Calculated properties

With PBEsol, we obtain for fluorite-type scandium dihydride [Fm-3m] a cell volume V of 105.5 Å³ and a number of atoms in the cell of 12.
Calculations on Zr3Pt4Sb4 [I-42m] with HISS yield a volume of the conventional unit cell of 500.2 Å³ and a number of formula units Z of 2.
With r²SCAN+rVV10, we obtain for Fe2GeSe4 [Pma2] a cell volume of 319.8 Å³ and a number of formula units Z of 2.
Calculations on InAlP2 [P-4m2] with LDA yield a cell volume V of 178.5 Å³ and a number of atoms in the cell of 8.
With SevenNet-0 (machine-learned potential), we obtain for ordered Zn0.8Cd0.2S [I-4m2] a unit-cell volume (20 atoms) of 427.0 Å³ and a volume per atom of 21.35 Å³.
With PBE, we obtain for ScNbBO [Pmmn] a unit cell volume of 183.2 Å³ and a number of formula units Z of 4.
With PET-OMAD-S (machine-learned potential), we obtain for bcc barium metal a unit cell volume of 116.1 Å³, a number of atoms in the cell of 2 and a volume per atom of 58.06 Å³.
Calculations on CaFeOS [Cmc21] with r2SCAN yield a unit-cell volume of 273.2 Å³, a number of atoms in the cell of 16 and a volume per atom of 17.08 Å³.
Calculations on Fe3O4 (ferroferric oxide) [Imma] with r²SCAN+U yield a unit-cell volume (28 atoms) of 300.7 Å³.
With PET-OMAD-S (machine-learned potential), we obtain for InGa2P3 [Imm2] a conventional cell volume (Z = 2) of 261.0 Å³.
With r²SCAN+D3(BJ), we obtain for PtTeS [P3m1] a volume of the conventional unit cell (Z = 1) of 62.34 Å³.
Calculations on CdAl2S4 (cadmium thioaluminate) [R-3m] with MACE-MPA-0+D3(BJ) (machine-learned potential) yield a volume of the unit cell (hexagonal axes) of 455.3 Å³ and a number of formula units Z of 3.